{"compound": "GeLiO₃Rb", "space_group": "P2₁, no. 4", "system": "gap: G0W0", "method": "the Bethe-Salpeter equation (on r2SCAN's bands)", "BSE binding energy of the lowest singlet exciton [eV]": 1.051, "splitting between the lowest singlet and the lowest bright exciton [meV]": 0.000, "splitting between the lowest singlet and the first non-dark singlet [meV]": 0.000, "total oscillator strength per unit volume of the lowest-energy bright exciton [per nm³]": 0.26, "f_osc (first bright exciton, optimal polarization) [per nm³]": 0.8, "singlet–triplet exchange splitting of the lowest exciton [meV]": 266.8}
{"compound": "InLi₄NaO₄", "space_group": "C2/m, no. 12", "method": "the Bethe-Salpeter equation (on r2SCAN's bands)", "BSE binding energy of the lowest singlet exciton [eV]": 0.670, "splitting between the lowest singlet and the lowest bright exciton [meV]": 0.000, "total oscillator strength per unit volume of the lowest-energy bright exciton [per nm³]": 1.27, "f_osc (first bright exciton, optimal polarization) [per nm³]": 3.8, "singlet–triplet exchange splitting of the lowest exciton [meV]": 154.0}
{"compound": "CaF₆Hg₂Ti", "space_group": "Fm3̄m, no. 225", "method": "the Bethe-Salpeter equation (on r2SCAN's bands)", "BSE binding energy of the lowest singlet exciton [eV]": 1.018, "splitting between the lowest singlet and the lowest bright exciton [meV]": 0.000, "total oscillator strength per unit volume of the lowest-energy bright exciton [per nm³]": 0.73, "f_osc (first bright exciton, optimal polarization) [per nm³]": 0.7, "singlet–triplet exchange splitting of the lowest exciton [meV]": 168.6}
{"compound": "CCl₃I₆", "space_group": "Cm, no. 8", "system": "gap: HSE06", "method": "the Bethe-Salpeter equation (on r2SCAN's bands)", "BSE binding energy of the lowest singlet exciton [eV]": 0.525, "singlet–triplet exchange splitting of the lowest exciton [meV]": 368.6}
{"compound": "BaO₆P₂", "space_group": "P1, no. 1", "method": "the Bethe-Salpeter equation (on r2SCAN's bands)", "BSE binding energy of the lowest singlet exciton [eV]": 1.046, "splitting between the lowest singlet and the first non-dark singlet [meV]": 0.000}
{"compound": "Cl₃H₂₀N₃Si₄", "space_group": "P2, no. 3", "method": "the Bethe-Salpeter equation (on r2SCAN's bands)", "BSE binding energy of the lowest singlet exciton [eV]": 0.905, "splitting between the lowest singlet and the lowest bright exciton [meV]": 30, "splitting between the lowest singlet and the first non-dark singlet [meV]": 30, "total oscillator strength per unit volume of the lowest-energy bright exciton [per nm³]": 4.70, "f_osc (first bright exciton, optimal polarization) [per nm³]": 14.1}
{"compound": "Cl₄KTl", "space_group": "I4₁/a, no. 88", "method": "the Bethe-Salpeter equation (on r2SCAN's bands)", "BSE binding energy of the lowest singlet exciton [eV]": 1.300, "total oscillator strength per unit volume of the lowest-energy bright exciton [per nm³]": 0.29, "f_osc (first bright exciton, optimal polarization) [per nm³]": 0.4, "singlet–triplet exchange splitting of the lowest exciton [meV]": 376.0}
{"compound": "Na6HSe2Cl", "space_group": "Fm-3m", "method": "the Bethe-Salpeter equation (on r2SCAN's bands)", "BSE binding energy of the lowest singlet exciton [eV]": 0.847, "splitting between the lowest singlet and the lowest bright exciton [meV]": 0.000, "splitting between the lowest singlet and the first non-dark singlet [meV]": 0.000, "total oscillator strength per unit volume of the lowest-energy bright exciton [per nm³]": 11.20, "f_osc (first bright exciton, optimal polarization) [per nm³]": 11.2, "singlet–triplet exchange splitting of the lowest exciton [meV]": 249.9}
{"compound": "ScVO4", "space_group": "P2/c", "method": "the Bethe-Salpeter equation (on r2SCAN's bands)", "BSE binding energy of the lowest singlet exciton [eV]": 0.666, "splitting between the lowest singlet and the lowest bright exciton [meV]": 0.000, "total oscillator strength per unit volume of the lowest-energy bright exciton [per nm³]": 0.17, "singlet–triplet exchange splitting of the lowest exciton [meV]": 114.6}
{"compound": "B₂CdO₆Ti", "space_group": "R3̄, no. 148", "system": "gap: G0W0", "method": "the Bethe-Salpeter equation (on r2SCAN's bands)", "BSE binding energy of the lowest singlet exciton [eV]": 0.886, "splitting between the lowest singlet and the lowest bright exciton [meV]": 15, "splitting between the lowest singlet and the first non-dark singlet [meV]": 15, "singlet–triplet exchange splitting of the lowest exciton [meV]": 204.8}
{"compound": "F₆Hg₃PtSe₂", "space_group": "P3̄m1, no. 164", "method": "the Bethe-Salpeter equation (on r2SCAN's bands)", "BSE binding energy of the lowest singlet exciton [eV]": 1.256, "splitting between the lowest singlet and the lowest bright exciton [meV]": 1222, "total oscillator strength per unit volume of the lowest-energy bright exciton [per nm³]": 0.17, "singlet–triplet exchange splitting of the lowest exciton [meV]": 485.8}
{"compound": "Hg₂O₄S", "space_group": "C2, no. 5", "method": "the Bethe-Salpeter equation (on r2SCAN's bands)", "BSE binding energy of the lowest singlet exciton [eV]": 0.475, "splitting between the lowest singlet and the lowest bright exciton [meV]": 0.000, "total oscillator strength per unit volume of the lowest-energy bright exciton [per nm³]": 0.81, "singlet–triplet exchange splitting of the lowest exciton [meV]": 441.3}
{"compound": "ilmenite-type LiNbO3", "space_group": "R-3", "system": "gap: HSE06", "method": "the Bethe-Salpeter equation (on r2SCAN's bands)", "BSE binding energy of the lowest singlet exciton [eV]": 1.129, "splitting between the lowest singlet and the lowest bright exciton [meV]": 74, "splitting between the lowest singlet and the first non-dark singlet [meV]": 74, "total oscillator strength per unit volume of the lowest-energy bright exciton [per nm³]": 0.15, "f_osc (first bright exciton, optimal polarization) [per nm³]": 0.4, "singlet–triplet exchange splitting of the lowest exciton [meV]": 295.4}
{"compound": "Cl₇In₂Tl₃", "space_group": "R3, no. 146", "method": "the Bethe-Salpeter equation (on r2SCAN's bands)", "BSE binding energy of the lowest singlet exciton [eV]": 0.709, "splitting between the lowest singlet and the lowest bright exciton [meV]": 0.000, "total oscillator strength per unit volume of the lowest-energy bright exciton [per nm³]": 1.87, "f_osc (first bright exciton, optimal polarization) [per nm³]": 5.6, "singlet–triplet exchange splitting of the lowest exciton [meV]": 620.7}
{"compound": "Na2TiO3", "space_group": "C2/c", "system": "gap: G0W0", "method": "the Bethe-Salpeter equation (on r2SCAN's bands)", "BSE binding energy of the lowest singlet exciton [eV]": 2.065, "splitting between the lowest singlet and the lowest bright exciton [meV]": 170, "splitting between the lowest singlet and the first non-dark singlet [meV]": 34, "total oscillator strength per unit volume of the lowest-energy bright exciton [per nm³]": 0.46, "f_osc (first bright exciton, optimal polarization) [per nm³]": 1.4, "singlet–triplet exchange splitting of the lowest exciton [meV]": 76.5}
{"compound": "Cs₂InNbS₄", "space_group": "I4̄2m, no. 121", "method": "the Bethe-Salpeter equation (on r2SCAN's bands)", "BSE binding energy of the lowest singlet exciton [eV]": 0.783, "singlet–triplet exchange splitting of the lowest exciton [meV]": 78.7}
{"compound": "AgF₅MgPb", "space_group": "C2/c, no. 15", "method": "the Bethe-Salpeter equation (on r2SCAN's bands)", "BSE binding energy of the lowest singlet exciton [eV]": 1.394, "splitting between the lowest singlet and the lowest bright exciton [meV]": 833, "splitting between the lowest singlet and the first non-dark singlet [meV]": 0.000, "total oscillator strength per unit volume of the lowest-energy bright exciton [per nm³]": 0.15, "f_osc (first bright exciton, optimal polarization) [per nm³]": 0.5, "singlet–triplet exchange splitting of the lowest exciton [meV]": 500.3}
{"compound": "NaMgH3", "space_group": "Pnma", "method": "the Bethe-Salpeter equation (on r2SCAN's bands)", "BSE binding energy of the lowest singlet exciton [eV]": 0.590}
{"compound": "Cr₂Li₂O₇", "space_group": "C2/m, no. 12", "method": "the Bethe-Salpeter equation (on r2SCAN's bands)", "BSE binding energy of the lowest singlet exciton [eV]": 2.389, "splitting between the lowest singlet and the lowest bright exciton [meV]": 630, "singlet–triplet exchange splitting of the lowest exciton [meV]": 311.6}
{"compound": "SnGeF4", "space_group": "C2", "method": "the Bethe-Salpeter equation (on r2SCAN's bands)", "BSE binding energy of the lowest singlet exciton [eV]": 0.777, "splitting between the lowest singlet and the lowest bright exciton [meV]": 0.000, "splitting between the lowest singlet and the first non-dark singlet [meV]": 0.000, "total oscillator strength per unit volume of the lowest-energy bright exciton [per nm³]": 4.54, "f_osc (first bright exciton, optimal polarization) [per nm³]": 13.6, "singlet–triplet exchange splitting of the lowest exciton [meV]": 1095.5}
{"compound": "Ge₂O₅Rb₂", "space_group": "R32, no. 155", "system": "gap: G0W0", "method": "the Bethe-Salpeter equation (on r2SCAN's bands)", "BSE binding energy of the lowest singlet exciton [eV]": 1.199, "splitting between the lowest singlet and the lowest bright exciton [meV]": 0.000, "splitting between the lowest singlet and the first non-dark singlet [meV]": 0.000, "total oscillator strength per unit volume of the lowest-energy bright exciton [per nm³]": 0.71, "f_osc (first bright exciton, optimal polarization) [per nm³]": 1.1, "singlet–triplet exchange splitting of the lowest exciton [meV]": 296.9}
{"compound": "anti-CdCl2-type Cs₂O", "method": "the Bethe-Salpeter equation (on r2SCAN's bands)", "BSE binding energy of the lowest singlet exciton [eV]": 0.358, "splitting between the lowest singlet and the lowest bright exciton [meV]": 0.000, "total oscillator strength per unit volume of the lowest-energy bright exciton [per nm³]": 0.76, "singlet–triplet exchange splitting of the lowest exciton [meV]": 15.8}
{"compound": "Cl₄S", "space_group": "P2/c, no. 13", "method": "the Bethe-Salpeter equation (on r2SCAN's bands)", "BSE binding energy of the lowest singlet exciton [eV]": 0.980, "splitting between the lowest singlet and the lowest bright exciton [meV]": 0.000, "singlet–triplet exchange splitting of the lowest exciton [meV]": 934.7}
{"compound": "Cl₆Cs₂Se", "space_group": "Fm3̄m, no. 225", "method": "the Bethe-Salpeter equation (on r2SCAN's bands)", "BSE binding energy of the lowest singlet exciton [eV]": 1.013, "splitting between the lowest singlet and the lowest bright exciton [meV]": 155, "total oscillator strength per unit volume of the lowest-energy bright exciton [per nm³]": 1.42, "singlet–triplet exchange splitting of the lowest exciton [meV]": 973.9}
{"compound": "barberiite (BF₄H₄N)", "system": "gap: G0W0", "method": "the Bethe-Salpeter equation (on r2SCAN's bands)", "BSE binding energy of the lowest singlet exciton [eV]": 1.854, "splitting between the lowest singlet and the lowest bright exciton [meV]": 627, "splitting between the lowest singlet and the first non-dark singlet [meV]": 20, "total oscillator strength per unit volume of the lowest-energy bright exciton [per nm³]": 2.95, "f_osc (first bright exciton, optimal polarization) [per nm³]": 8.8, "singlet–triplet exchange splitting of the lowest exciton [meV]": 160.5}
{"compound": "Zn2Se4O9", "space_group": "P-1", "system": "gap: G0W0", "method": "the Bethe-Salpeter equation (on r2SCAN's bands)", "BSE binding energy of the lowest singlet exciton [eV]": 0.517, "splitting between the lowest singlet and the lowest bright exciton [meV]": 33, "splitting between the lowest singlet and the first non-dark singlet [meV]": 33, "total oscillator strength per unit volume of the lowest-energy bright exciton [per nm³]": 1.98, "f_osc (first bright exciton, optimal polarization) [per nm³]": 6.0, "singlet–triplet exchange splitting of the lowest exciton [meV]": 1183.0}
{"compound": "Li4Sc2Si2O9", "space_group": "P1", "method": "the Bethe-Salpeter equation (on r2SCAN's bands)", "BSE binding energy of the lowest singlet exciton [eV]": 1.421, "splitting between the lowest singlet and the first non-dark singlet [meV]": 0.000, "singlet–triplet exchange splitting of the lowest exciton [meV]": 151.5}
{"compound": "O₃RaZr", "space_group": "Pm3̄m, no. 221", "method": "the Bethe-Salpeter equation (on r2SCAN's bands)", "BSE binding energy of the lowest singlet exciton [eV]": 0.353, "splitting between the lowest singlet and the lowest bright exciton [meV]": 22, "total oscillator strength per unit volume of the lowest-energy bright exciton [per nm³]": 2.52, "singlet–triplet exchange splitting of the lowest exciton [meV]": 20.2}
{"compound": "Ba₂O₆SnTi", "space_group": "Fm3̄m, no. 225", "method": "the Bethe-Salpeter equation (on r2SCAN's bands)", "BSE binding energy of the lowest singlet exciton [eV]": 0.955, "splitting between the lowest singlet and the lowest bright exciton [meV]": 477, "singlet–triplet exchange splitting of the lowest exciton [meV]": 164.1}
{"compound": "Lu3TaO7", "space_group": "C2221", "method": "the Bethe-Salpeter equation (on r2SCAN's bands)", "BSE binding energy of the lowest singlet exciton [eV]": 0.670, "splitting between the lowest singlet and the lowest bright exciton [meV]": 218, "splitting between the lowest singlet and the first non-dark singlet [meV]": 218, "total oscillator strength per unit volume of the lowest-energy bright exciton [per nm³]": 0.28, "f_osc (first bright exciton, optimal polarization) [per nm³]": 0.8, "singlet–triplet exchange splitting of the lowest exciton [meV]": 61.7}
{"compound": "FNaO₃U", "space_group": "R3m, no. 160", "method": "the Bethe-Salpeter equation (on r2SCAN's bands)", "BSE binding energy of the lowest singlet exciton [eV]": 0.999, "splitting between the lowest singlet and the lowest bright exciton [meV]": 0.000, "total oscillator strength per unit volume of the lowest-energy bright exciton [per nm³]": 0.71, "singlet–triplet exchange splitting of the lowest exciton [meV]": 37.9}
{"compound": "CdCl₆Cu₂Sr", "space_group": "P312, no. 149", "method": "the Bethe-Salpeter equation (on r2SCAN's bands)", "BSE binding energy of the lowest singlet exciton [eV]": 0.600, "splitting between the lowest singlet and the lowest bright exciton [meV]": 57, "total oscillator strength per unit volume of the lowest-energy bright exciton [per nm³]": 0.58, "f_osc (first bright exciton, optimal polarization) [per nm³]": 0.9, "singlet–triplet exchange splitting of the lowest exciton [meV]": 251.8}